Simulation summary

crystal, symmetry, system, theory, remark, result, lab value
V2Ni, Fmmm, -, HSEsol, -, min. optical phonon freq. at Γ (imag. as negative) 135.2 cm⁻¹, -
PuP2IO8, No. 12, -, DFT (r2SCAN), -, net spin moment 0.00 μB per atom, -
CeCo3B2, No. 191, +1% biaxial strain parallel to (0001), PBEsol+SOC, -, calculated energy band gap 0.00 eV, "unstrained CeCo3B2 (P6/mmm): band gap 0 eV (a metal, no gap)"
K3AlBr6, No. 36, -, r²SCAN+rVV10, -, formation energy relative to the convex hull 76 meV/atom; cohesive energy 3.20 eV per atom; volumetric mass density 2.89 g/cc, -
RbSnAs, No. 156, -, PET-MAD-S 1.6 (machine-learned potential), -, K0 28 GPa, -
Ca3CoAl4O10, Pca21, -, r²SCAN+U, -, me* (DOS) 0.44 m₀; effective density of states in the conduction band at room temperature 7.2e+18 cm⁻³; CB1–CB2 separation within the CBM spin channel 0.16 eV; energy offset to the CBM of the other spin channel 0.18 eV; hole effective mass 13 m₀; valence band DOS mass 6.6 m₀, -
Ca2GeB2O7, No. 113, -, DFT (r2SCAN), -, electron Fröhlich coupling constant 2.29; polaron binding energy for electrons 184 meV; polaronic electron mass 0.93 m₀; mean longitudinal optical phonon energy 78 meV, -
SrCa2SiO, No. 123, -, DFT (r2SCAN), -, electronic DOS at the Fermi energy 0.006 per eV per atom, -
RuRh2Pt, No. 12, -, DFT (r2SCAN), -, cell volume per atom 14.0 Å^3/atom, -
BaAs2O6, No. 193, -, r²SCAN shifted to the HSE06 gap, -, refractive index at 589 nm (E ⊥ c) 1.83; refractive index for 589 nm light polarised parallel to the c-axis 1.82, -
sillenite Bi12TiO20, -, -, DFT (r2SCAN), -, maximum phonon frequency 719 cm⁻¹; phonon band centre 268 cm⁻¹; TD derived from the average phonon frequency 514 K; max. phononic bandgap width 45 cm⁻¹; zero-point vibrational energy (ZPVE) 49.8 meV/atom; specific heat cv at 298 K 0.240 kJ/(kg K), -
HfZrTiPd4As4, Pm, holes, HSE06+SOC, -, thermoelectric power (TEP) at room temperature with doping of 1e+18 per cubic centimetre 3 uV/K; thermoelectric power (TEP) at room temperature with doping of 1e+19 per cubic centimetre 3 uV/K; thermoelectric power (TEP) at room temperature with doping of 1e+20 per cubic centimetre 8 uV/K; thermoelectric power (TEP) at room temperature with doping of 1e+21 per cubic centimetre 29 uV/K, -
Fm-3m Co2MnSi(111) on Cmcm AgCuS(100), -, -, r²SCAN+rVV10, -, shortest interatomic distance across the interface 2.25 Å; interfacial dipole shift -0.85 eV, -
Y2PdAs2, No. 186, -, DFT (r2SCAN), -, cell length a 4.255 Å; unit-cell parameter c 14.05 Å, -
Pnma PtSi(100) on C2/m SrBi2O4(100), -, -, r²SCAN+rVV10 with HSE06 band edges, this method failed a lab check: a barrier's change between two metals on one substrate, n-type Schottky barrier height 0.801 eV; p-type Schottky barrier height 2.73 eV, -
La6Si2SbTe3, No. 12, -, r²SCAN+rVV10, -, unscreened free-carrier plasma energy ħω_p 2.59 eV; lowest bare plasma energy over all polarisations 2.42 eV; lowest bulk plasmon energy 0.68 eV; interband absorption edge 0.67 eV; spectral width of the transmission window above the plasmon 0.00 eV; absorptance averaged over the solar spectrum in the opaque limit 66 %, -
MnPtO4, P21/c, -, r²SCAN+U shifted to the HSE06 gap, -, calculated E_onset − Eg 0.31 eV; direct absorption edge (α = 10 μm⁻¹) 1.96 eV; coefficient of direct absorption for 589 nm light 19 per μm; ideal solar cell efficiency for a 0.5 μm thick absorber with direct absorption only 21.4 %, -
Rh4CuAl3, No. 166, +0.5% [1-100] uniaxial strain, PET-MAD-S 1.6 (machine-learned potential), -, cell volume per atom 13.2 Å^3/atom, -
KFeBr3, Pnma, at 300 K, r²SCAN+U+rVV10, -, "median vg (heat carriers, highest-κ direction) 1.3 km s⁻¹; median τ of heat-carrying phonons along the κ_max direction 3.4 ps", -
PuRh2Si2, No. 139, -, DFT (r2SCAN), not the ground state, calculated energy band gap 0.00 eV, -
CaLaPtCu, No. 156, -, optPBE-vdW, -, density of states within about 0.2 eV of the Fermi energy 0.640 states/eV per atom; Fermi-surface average of vF 3.546 10⁵ m/s, -
Ca3RhPd, No. 69, -, DFT (r2SCAN), -, interband ε2 at 0.5 eV 40; interband ε2 at 0.75 eV 20; interband ε2 at 1 eV 20; interband ε2 at 1.25 eV 16; interband ε2 at 1.5 eV 11; interband ε2 at 2 eV 12, -
CsTi2Cl7, No. 11, -, r²SCAN+U+rVV10, -, net spin moment 0.00 μB per atom, -
CsAgCdTe2, No. 119, -, r²SCAN+rVV10, -, ab-plane hole mass 0.63 m₀; mh* (∥ c) 12 m₀, -
GaGeAsS, No. 156, -, r²SCAN+SOC, "The undoped crystal's own electrons and holes change the coefficient by 10 μV/K or more up to 10¹⁸ per cm³ at 900 K, and the second set's often at heavier doping and lower temperature too. Those values hang on the gap, and on giving electrons and holes the same relaxation time. r2SCAN usually makes a gap too narrow. HSE06 gives these bands a gap of 1.50 eV", intrinsic conductivity per unit relaxation time (σ/τ) at T = 600 K 0.00015 ×10¹⁸ per Ω m s; intrinsic conductivity per unit relaxation time (σ/τ) at T = 900 K 0.011 ×10¹⁸ per Ω m s, -
KCrP2Se7, C2, -, r²SCAN+rVV10, -, calculated minimum direct energy gap 1.69 eV, -
NaTl3Mn2Cl8, No. 164, -, r²SCAN+U+rVV10, -, formation energy relative to the convex hull 84 meV/atom; volumetric mass density 4.30 g/cc; formation enthalpy with spin-orbit coupling -1.396 eV per atom, -
TiO2 (titania), No. 136, "diffusion of interstitial K, rutile, charge state +1", hybrid DFT (HSE06), -, migration energy (Em) parallel to [0 0 1] 1.52 eV, -
Pd2Si (palladium silicide), No. 189, -, r²SCAN+SOC, "The undoped crystal's own electrons and holes change the coefficient by 10 μV/K or more up to 10²¹ per cm³ at 300 K, up to 10²¹ at 600 K and up to 10²¹ at 900 K, and the second set's often at heavier doping and lower temperature too. Those values hang on the overlap, and on giving electrons and holes the same relaxation time. HSE06 gives these bands no gap", intrinsic conductivity per unit relaxation time (σ/τ) at room temperature 400 ×10¹⁸ per Ω m s; intrinsic conductivity per unit relaxation time (σ/τ) at T = 600 K 400 ×10¹⁸ per Ω m s; intrinsic conductivity per unit relaxation time (σ/τ) at T = 900 K 400 ×10¹⁸ per Ω m s, -
MgCdGe2As4, No. 82, pressure: 2 GPa, hybrid DFT (HSE06), -, calculated smallest direct gap 1.227 eV, -
Bi2ZnO4, C2/m, electrons, HSE06+SOC, -, thermoelectric power (TEP) at 600 K with doping of 1e+18 per cubic centimetre -572 uV/K; thermoelectric power (TEP) at 600 K with doping of 1e+19 per cubic centimetre -375 uV/K; thermoelectric power (TEP) at 600 K with doping of 1e+20 per cubic centimetre -186 uV/K; thermoelectric power (TEP) at 600 K with doping of 1e+21 per cubic centimetre -50 uV/K, -
PbCO2Cl, No. 12, -1% biaxial strain parallel to (010), vdW-DF-C09, -, cell volume per atom 15.8 Å^3/atom, -